Calculated properties

Lu₃InO₆ (#148) by DFT (r2SCAN) → unit cell volume (hexagonal axes, Z = 6) 824.4 Å³